Computed values

According to PBE, orthorhombic Li2SnF6 in Immm has a magnetic moment of 0.00 μB per formula unit.
According to r²SCAN+rVV10, tetragonal Au2UTe6 in P4/nmm has a net moment of 0.00 μB/formula unit.
At the r2SCAN level, triclinic Li5V8O16 in P-1 (remark: another spin order may be lower) shows a net magnetic moment of 0.99 μB per formula unit.
At the r²SCAN+U level, triclinic Cs3Pu2Cl8 in P-1 shows a magnetic moment of 11.00 μB/formula unit.
According to r2SCAN, orthorhombic Zn2ZrO4 in Pmn2_1 has a magnetic moment of 0.00 μB per formula unit.
According to r²SCAN+U, orthorhombic Sr3LaMnCrO8 in Amm2 has a net moment per formula unit of 0.00 μB.
According to PBEsol, rhombohedral AuSn2Sb7 in R3m has a magnetic moment per formula unit of 0.00 μB.
At the LDA level, tetragonal FeCo2Sn in P4/mmm (remark: another spin order may be lower) shows a total magnetic moment per formula unit of 5.05 μB.